BEEF-vdW against the same mixture relaxed again gives BCu3S4 [I-42m, no. 121] (compare: mixture) a ΔE vs. competing-phase mixture (BEEF-vdW) of -19 meV atom⁻¹.